Calculated properties

* cubic Ga3Li4Si3O12Cl [P-43n], T = 300 K: r2SCAN 3rd-order/2nd-order force ratio in percent for thermal displacements with classical statistics 15, percentage of the inverse lifetime of heat-carrying phonons due to four-phonon collisions 7, Wigner coherence term as a percentage of total κ_L 7
* tetragonal silver bismuth tungstate [I-4], T = 300 K: r2SCAN 3rd-order/2nd-order force ratio in percent for thermal displacements with classical statistics 15, percentage of the inverse lifetime of heat-carrying phonons due to four-phonon collisions 16, Wigner coherence term as a percentage of total κ_L 45
* orthorhombic MnK2S2 [Ibam], T = 300 K: r²SCAN+rVV10 3rd-order/2nd-order force ratio in percent for thermal displacements with classical statistics 24, percentage of the inverse lifetime of heat-carrying phonons due to four-phonon collisions 11, Wigner coherence term as a percentage of total κ_L 10
* ZrSe2S [P21/m], at 300 K: r²SCAN+rVV10 3rd-order/2nd-order force ratio in percent for thermal displacements with classical statistics 18, percentage of the inverse lifetime of heat-carrying phonons due to four-phonon collisions 20, Wigner coherence term as a percentage of total κ_L 4